We ran r2SCAN+rVV10 on VSe4 (C2/c) and found that its 50 K vibrational entropy is 26.5 J/(mol K), its 100 K vibrational entropy is 68.5 J/(mol K), its 200 K vibrational entropy is 133.5 J/(mol K), its 298 K vibrational entropy is 178.5 J/(mol K), its 600 K vibrational entropy is 262.0 J/(mol K) and its 1000 K vibrational entropy is 325.0 J/(mol K).
When Ag₃F₄ (P6₃/m) is calculated with r2SCAN meta-GGA, the 50 K vibrational entropy is 49.7 J/(mol K), the 100 K vibrational entropy is 114.8 J/(mol K), the 200 K vibrational entropy is 211.4 J/(mol K), the 298 K vibrational entropy is 275.1 J/(mol K), the 600 K vibrational entropy is 393.4 J/(mol K) and the 1000 K vibrational entropy is 481.6 J/(mol K).
We ran r2SCAN meta-GGA on PSSm (Pnma) and found that its 50 K vibrational entropy is 7.2 J/(mol K), its 100 K vibrational entropy is 25.5 J/(mol K), its 200 K vibrational entropy is 60.9 J/(mol K), its 298 K vibrational entropy is 86.7 J/(mol K), its 600 K vibrational entropy is 136.2 J/(mol K) and its 1000 K vibrational entropy is 173.7 J/(mol K).
We ran r2SCAN+U+rVV10 on FMn₅O₉ (P1) and found that its 50 K vibrational entropy is 10 J/(mol K), its 100 K vibrational entropy is 40 J/(mol K), its 200 K vibrational entropy is 126 J/(mol K), its 298 K vibrational entropy is 216 J/(mol K), its 600 K vibrational entropy is 430 J/(mol K) and its 1000 K vibrational entropy is 610 J/(mol K).
We ran r2SCAN+rVV10 on C₆H₆Li₂O₆ (C2/m) and found that its 50 K vibrational entropy is 16 J/(mol K), its 100 K vibrational entropy is 56 J/(mol K), its 200 K vibrational entropy is 146 J/(mol K), its 298 K vibrational entropy is 228 J/(mol K), its 600 K vibrational entropy is 436 J/(mol K) and its 1000 K vibrational entropy is 632 J/(mol K).
We ran r2SCAN+rVV10 on In₃Te₈Y₃Zr (R3̄m) and found that its 50 K vibrational entropy is 134 J/(mol K), its 100 K vibrational entropy is 318 J/(mol K), its 200 K vibrational entropy is 552 J/(mol K), its 298 K vibrational entropy is 696 J/(mol K), its 600 K vibrational entropy is 956 J/(mol K) and its 1000 K vibrational entropy is 1146 J/(mol K).
We ran r2SCAN meta-GGA on Ga₂N₄Sr₃ (Pnna) and found that its 50 K vibrational entropy is 20.7 J/(mol K), its 100 K vibrational entropy is 68.4 J/(mol K), its 200 K vibrational entropy is 157.5 J/(mol K), its 298 K vibrational entropy is 225.9 J/(mol K), its 600 K vibrational entropy is 368.1 J/(mol K) and its 1000 K vibrational entropy is 478.8 J/(mol K).
We ran r2SCAN meta-GGA on CrIr₃ (Pm3̄m) and found that its 50 K vibrational entropy is 8.4 J/(mol K), its 100 K vibrational entropy is 38.8 J/(mol K), its 200 K vibrational entropy is 92.8 J/(mol K), its 298 K vibrational entropy is 129.2 J/(mol K), its 600 K vibrational entropy is 196.8 J/(mol K) and its 1000 K vibrational entropy is 247.6 J/(mol K).